Computed values

Formula	Space group	Functional	Result
Al4Nb2Lu	I4/mmm, No. 139	HSEsol	cell volume 249.7 Å³; number of atoms in the cell 14; volume per atom 17.84 Å³
MoSbAs	Cmc21, No. 36	LDA	cell volume 228.6 Å³; number of formula units Z 4
VMnTl2Br6	P21/c, No. 14	r2SCAN+U+rVV10	cell volume (20 atoms) 567.6 Å³
SrGe3Te4	Pm, No. 6	HSE06	cell volume (Z = 1) 240.6 Å³
silicon carbide (SiC)	P3m1, No. 156	GFN1-xTB (tight binding)	cell volume (10 atoms) 112.9 Å³
rutile niobium dioxide	-	SevenNet-0 (machine-learned potential)	cell volume (6 atoms) 73.31 Å³
Co3PdSiGe3	Cm, No. 8	MACE-MPA-0 (machine-learned potential)	cell volume (Z = 2) 220.1 Å³
GeSi2N4	Pm, No. 6	GFN1-xTB (tight binding)	cell volume (Z = 2) 165.1 Å³
Cu2PdMg2	R-3m, No. 166	r2SCAN	cell volume (hexagonal axes) 220.2 Å³; number of atoms in the cell 15; volume per atom 14.68 Å³
Ti2Ga2O7	P2/m, No. 10	r2SCAN	cell volume (Z = 4) 477.0 Å³
Ba12Cl5F19	P-62m, No. 189	r2SCAN	cell volume 732.2 Å³; number of atoms in the cell 36
perovskite strontium ferrate(IV)	-	PBEsol	cell volume 54.19 Å³; number of formula units Z 1